CuHf2F11 (C2/c, monoclinic); r²SCAN; local magnetic moment on Cu: 1.26 Bohr magnetons
monolayer GeS on Mo(100); r2SCAN+rVV10 (remark: the sheet didn't stay whole); Wad (unrelaxed): 4.85 J/m²; interlayer distance: 1.55 angstrom; work function Φ of the contact: 3.91 eV; vacuum level shift on adding the 2D layer: 0.337 eV
Ba2Pt2Zn (Immm, orthorhombic); r²SCAN; electric field gradient Vzz at Ba: 9.07 ×10²¹ V/m²; EFG asymmetry (Ba): 0.95; size of the Ba NMR quadrupolar coupling CQ: 51.7 MHz; maximum barium nuclear quadrupole resonance (NQR) frequency: 29.5 MHz; electric field gradient Vzz at Zn: 9.18 ×10²¹ V/m²; EFG asymmetry (Zn): 0.76
SrSn0.625Hf0.375O3 (I4/mcm, tetragonal), random alloy; r²SCAN (remark: The cell didn't keep the structure that is given, since the atoms of one kind of site moved 0.32 Å together, so its values are those of a distorted form); alloy formation energy relative to the end members: -10.3 meV/atom; mixing enthalpy interaction parameter: -0.220 eV per shared site; density: 6.85 g/cm³; excess volume relative to Vegard's law: 0.1 %